Simulation summary

- Mo₄S₇Te [R3m]: vdW-DF3-opt1 conventional cell volume (hexagonal axes) 674.7 Å³, number of atoms in the cell 36
- Na5Fe4O8 [P1]: r2SCAN unit-cell volume 224.9 Å³, number of formula units Z 1
- MoPuO₆ [P2₁/c]: r2SCAN+U unit cell volume (32 atoms) 544.0 Å³
- Al₃RhNi₂ [P3m1]: MACE-MPA-0 (machine-learned potential) cell volume (6 atoms) 80.59 Å³